DFT results

formula  case  method  remark  result
non-crystalline Zr2Al2O7  Ta_{Zr} defect  HSE06 hybrid DFT  this method missed its lab check; a learned potential made the glass  standard deviation of the vertical 0 → +1 trap level above the valence band edge, taken over sites 0.26 eV; standard deviation of the vertical -1 → 0 trap level above the valence band edge, taken over sites 0.31 eV
non-crystalline La2Hf2O7  S_{O} defect  HSE06 hybrid DFT  this method missed its lab check; a learned potential made the glass  standard deviation of the vertical +1 → 0 trap level above the valence band edge, taken over sites 0.40 eV; standard deviation of the vertical 0 → +1 trap level above the valence band edge, taken over sites 0.33 eV; standard deviation of the vertical -1 → 0 trap level above the valence band edge, taken over sites 0.33 eV
non-crystalline Al2MgO4  Cu_{i} defect  HSE06 hybrid DFT  this method missed its lab check; a learned potential made the glass  standard deviation of the vertical +3 → +2 trap level above the valence band edge, taken over sites 0.45 eV; standard deviation of the vertical +2 → +1 trap level above the valence band edge, taken over sites 0.55 eV; standard deviation of the vertical +1 → +2 trap level above the valence band edge, taken over sites 0.29 eV; standard deviation of the vertical 0 → +1 trap level above the valence band edge, taken over sites 0.45 eV; standard deviation of the vertical -1 → 0 trap level above the valence band edge, taken over sites 0.50 eV
non-crystalline ZrO2  C_{i} defect  HSE06 hybrid DFT  this method missed its lab check; a learned potential made the glass; only 2 of 6 sites gave a value  standard deviation of the vertical +2 → +1 trap level above the valence band edge, taken over sites 0.01 eV; standard deviation of the vertical 0 → -1 trap level above the valence band edge, taken over sites 0.54 eV
amorphous TiO2  Ba on Ti's site  HSE06 hybrid DFT  this method missed its lab check; a learned potential made the glass; only 3 of 6 sites gave a value  standard deviation of the vertical -2 → -1 trap level above the valence band edge, taken over sites 0.04 eV
non-crystalline InGaZnO4  Pd_{In} defect  HSE06 hybrid DFT  this method missed its lab check; a learned potential made the glass; often inside a band  standard deviation of the vertical 0 → +1 trap level above the valence band edge, taken over sites 0.12 eV; standard deviation of the vertical 0 → -1 trap level above the valence band edge, taken over sites 0.29 eV
non-crystalline Ta2O5  Ge_{Ta} defect  HSE06 hybrid DFT  this method missed its lab check; a learned potential made the glass  standard deviation of the vertical 0 → -1 trap level above the valence band edge, taken over sites 0.39 eV; standard deviation of the vertical -2 → -1 trap level above the valence band edge, taken over sites 0.61 eV; standard deviation of the vertical -3 → -2 trap level above the valence band edge, taken over sites 0.32 eV
non-crystalline Ga2O3  Sb_{Ga} defect  HSE06 hybrid DFT  this method missed its lab check; a learned potential made the glass; only 3 of 6 sites gave a value  standard deviation of the vertical -1 → 0 trap level above the valence band edge, taken over sites 0.13 eV
non-crystalline Si4N2O5  As_{Si} defect  HSE06 hybrid DFT  this method missed its lab check in oxides; a learned potential made the glass; HSE06 spreads holes too much in silica; often inside a band  standard deviation of the vertical 0 → +1 trap level above the valence band edge, taken over sites 0.65 eV
non-crystalline Al2O3  Ag_{i} defect  HSE06 hybrid DFT  this method missed its lab check; a learned potential made the glass; only 3 of 6 sites gave a value; often inside a band  standard deviation of the vertical +1 → +2 trap level above the valence band edge, taken over sites 0.12 eV
non-crystalline Y2O3  Au_{Y} defect  HSE06 hybrid DFT  this method missed its lab check; a learned potential made the glass; only 2 of 6 sites gave a value  standard deviation of the vertical 0 → +1 trap level above the valence band edge, taken over sites 0.23 eV